DFT results

At the r2SCAN+rVV10 level, AgNp2Rb3S6 in C2/m shows an effective mass of holes at an angle of 7° to [10−1] of 3.7 m0, a hole effective mass along the b axis of 9.5 m0 and a mh* along [101] of 36 m0. At the r2SCAN+U level, Fe2O14P4Pb in P-1 shows an effective mass of holes at an angle of 17° to [10−1] of 2.7 m0, a mh* (19° from b*) of 5.0 m0 and an effective mass of holes at an angle of 24° to [101] of 6.3 m0.